DFT (r2SCAN) predicts that a neutral vacant magnesium site (Va_Mg) in tetragonal AlY2MgN [P4/mmm] (supercell size: 30 atoms, reference: pure elements) has an E_f of 1.98 eV.